[r²SCAN] Rb2UPuO6 (Fm-3m): cell volume (40 atoms) = 651.2 Å³
[PBEsol+D3] Li₂CdGeSe₂Te₂ (Fmm2): cell volume (32 atoms) = 841.6 Å³
[r²SCAN] Ca₄V₂O₉ (P-3c1): cell volume = 373.5 Å³, number of atoms in the cell = 30, volume per atom = 12.45 Å³
[r2SCAN+rVV10] Sc₃GaO₆ (P2₁/m): cell volume = 230.2 Å³, number of atoms in the cell = 20
[r²SCAN] MnRuSi (Cm) (remark: doubtful): cell volume (Z = 4) = 145.0 Å³
[DFT-LDA] HgSiTe (Pmn2₁): cell volume = 148.2 Å³, number of formula units Z = 2
[r2SCAN+U+rVV10] NiHfCl₆ (P-31c): cell volume (Z = 2) = 384.2 Å³
[r²SCAN] Ba(IO₃)₂·H₂O (C2/c): cell volume (Z = 4) = 718.1 Å³
[GGA-PBEsol] AlB2-type ScB₂: cell volume = 29.48 Å³, number of atoms in the cell = 3
[PET-OMat-S+D3(BJ) (machine-learned potential)] ordered Cd₀.₂₅Hg₀.₇₅Se₀.₂₅Te₀.₇₅ (Amm2): cell volume (16 atoms) = 537.5 Å³
[HSE] SrCuN (I4/mmm): cell volume = 444.5 Å³, number of formula units Z = 8
[r2SCAN+rVV10] La₃Te₂O (C2/m): cell volume (12 atoms) = 326.8 Å³
[r2SCAN+rVV10] SrGeCO (P3m1): cell volume = 75.43 Å³, number of atoms in the cell = 4
[MACE-MPA-0 (machine-learned potential)] CoZrP₂ (P4/nmm): cell volume = 113.7 Å³, number of atoms in the cell = 8
[r²SCAN] MnFe₂GaN₄ (I-42m): cell volume = 178.7 Å³, number of atoms in the cell = 16, volume per atom = 11.17 Å³
[r²SCAN] YAm₆O₁₂ (R-3): cell volume (hexagonal axes) = 840.2 Å³, number of atoms in the cell = 57, volume per atom = 14.74 Å³